{"formula": "triclinic KCuI2Br6", "sg": "P-1", "xc": "r²SCAN+rVV10 shifted to the HSE06 gap", "principal refractive index at 589 nm (28° from b)": 1.17, "RI at 589 nm (vibration direction 54° from a)": 1.76, "RI at 589 nm (vibration direction 36° from a)": 2.58}